Simulation summary

Within rVV10, trigonal Se3TaTeW (No. 156) (+3% (0001) biaxial strain, out-of-plane dimension fixed) (remark: without LO-TO splitting) is found to have a highest Γ-point phonon frequency of 260 cm-1.
Within r2SCAN + spin-orbit coupling, orthorhombic Ag2F5In (No. 63) (remark: The undoped crystal's own electrons and holes change the coefficient by 10 μV/K or more up to 10¹⁸ per cm³ at 900 K, and the second set's often at heavier doping and lower temperature too. Those values hang on the gap, and on giving electrons and holes the same relaxation time. r2SCAN usually makes a gap too narrow. HSE06 gives these bands a gap of 2.95 eV; The holes are so heavy that they may hop rather than move in bands, which the calculation assumes) is found to have an intrinsic a-axis thermopower at 900 K of -836 μV/K, an undoped b-axis Seebeck coefficient at 900 K of -874 μV/K and a thermoelectric power of the undoped crystal parallel to the c axis at 900 K of -628 μV/K.
Within r²SCAN, Ta2MnB2 (Immm) is found to have a calculated band gap of 0.00 eV.
Within r2SCAN with HSE06 band edges, interstitial O in In2TiO5 (Pnma) (in the growth that favours it most) is found to have a defect formation energy at mid-gap of 2.58 eV.